BaSr3Sb4Se8F4 (P1); r2SCAN+rVV10; cell volume: 514.2 Å³; number of formula units Z: 1; volume per atom: 25.71 Å³
ZrTaMn (Imma); PET-OMAD-S (machine-learned potential); cell volume: 200.3 Å³; number of atoms in the cell: 12; volume per atom: 16.70 Å³
K6NaAlGeO7 (P213); hybrid DFT (HSE06); cell volume (64 atoms): 1124 Å³; volume per atom: 17.57 Å³
Fe₄CoAl₅ (P4/mmm, #123); DFT (r2SCAN); cell volume (10 atoms): 123.1 Å³
Hf₂SnSiO₈ (I4̄m2, #119); DFT-PBE; cell volume: 296.2 Å³; number of formula units Z: 2; volume per atom: 12.34 Å³
MgZn4S5 (P3m1); r2SCAN+rVV10; cell volume: 399.4 Å³; number of atoms in the cell: 20
Cd₂SnPbAs₂Sb₂ (P1, #1); DFT-PBEsol; cell volume (8 atoms): 251.9 Å³
InClBr2 (P1); r2SCAN+D3(BJ); cell volume: 239.8 Å³; number of formula units Z: 2
UCu₂Si₂ (I4/mmm, #139); MACE-MPA-0 (machine-learned potential); cell volume (Z = 2): 157.7 Å³
La₃Sb₂Te (P6₃/mmc, #194); DFT (r2SCAN); cell volume: 423.8 Å³; number of formula units Z: 2
CsLiBe2I4Cl2 (P1); r2SCAN+rVV10; cell volume (10 atoms): 325.2 Å³
Hf4GaGeSi2 (P-6m2); hybrid DFT (HSE06); cell volume: 158.7 Å³; number of atoms in the cell: 8